First-principles data

## Ga(010)/single-layer Bi2Te3 junction
r2SCAN+rVV10 results
unrelaxed interfacial cleavage energy: 0.675 J/m²
vertical distance between the monolayer and the surface: 2.495 Å
work function Φ of the contact: 4.848 eV

## Pt(100)/single-layer antimonene junction
r2SCAN+rVV10 results
unrelaxed interfacial cleavage energy: 2.361 J/m²
vertical distance between the monolayer and the surface: 2.19 Å
work function Φ of the contact: 5.813 eV
shift of the vacuum level caused by the 2D overlayer: -1.240 eV

## Rh(110)/single-layer GaTe junction
r2SCAN+rVV10 results
remark: the sheet didn't stay whole
unrelaxed interfacial cleavage energy: 2.052 J/m²
vertical distance between the monolayer and the surface: 2.012 Å
work function Φ of the contact: 4.544 eV

## Cu(111)/single-layer PtS2 junction
r2SCAN+rVV10 results
unrelaxed interfacial cleavage energy: 1.30 J/m²
vertical distance between the monolayer and the surface: 2.13 Å
work function Φ of the contact: 4.80 eV
shift of the vacuum level caused by the 2D overlayer: 0.346 eV

## PdBi2/single-layer α-In2Se3 (octahedral In down) junction
r2SCAN+rVV10 results
unrelaxed interfacial cleavage energy: 0.484 J/m²
vertical distance between the monolayer and the surface: 3.053 Å
work function Φ of the contact: 3.774 eV
shift of the vacuum level caused by the 2D overlayer: 0.049 eV

## ZrTe2/single-layer WSi2N4 junction
r2SCAN+rVV10 results
unrelaxed interfacial cleavage energy: 0.273 J/m²
vertical distance between the monolayer and the surface: 3.52 Å
work function Φ of the contact: 5.00 eV
shift of the vacuum level caused by the 2D overlayer: -0.158 eV

## Pb(100)/single-layer BiOI junction
r2SCAN+rVV10 results
unrelaxed interfacial cleavage energy: 0.283 J/m²
vertical distance between the monolayer and the surface: 3.555 Å
work function Φ of the contact: 3.996 eV
shift of the vacuum level caused by the 2D overlayer: 0.343 eV

## monolayer PtTe2 on ZrC(100)
r2SCAN+rVV10 results
unrelaxed interfacial cleavage energy: 0.729 J/m²
vertical distance between the monolayer and the surface: 3.015 Å
work function Φ of the contact: 4.062 eV
shift of the vacuum level caused by the 2D overlayer: 0.279 eV

## WSi2(110)/single-layer GaSe junction
r2SCAN+rVV10 results
unrelaxed interfacial cleavage energy: 0.627 J/m²
vertical distance between the monolayer and the surface: 2.857 Å
work function Φ of the contact: 4.309 eV
shift of the vacuum level caused by the 2D overlayer: -0.284 eV

## Ag(110)/single-layer h-BN junction
r2SCAN+rVV10 results
unrelaxed interfacial cleavage energy: 0.401 J/m²
vertical distance between the monolayer and the surface: 3.019 Å
work function Φ of the contact: 4.187 eV
shift of the vacuum level caused by the 2D overlayer: -0.845 eV

## Sc(0001)/single-layer GaS junction
r2SCAN+rVV10 results
remark: the sheet didn't stay whole
unrelaxed interfacial cleavage energy: 5.28 J/m²
vertical distance between the monolayer and the surface: 1.83 Å
work function Φ of the contact: 3.75 eV
shift of the vacuum level caused by the 2D overlayer: 1.27 eV

## monolayer antimonene on CoSi2(111)
r2SCAN+rVV10 results
unrelaxed interfacial cleavage energy: 0.428 J/m²
vertical distance between the monolayer and the surface: 2.85 Å
work function Φ of the contact: 5.02 eV
shift of the vacuum level caused by the 2D overlayer: -0.489 eV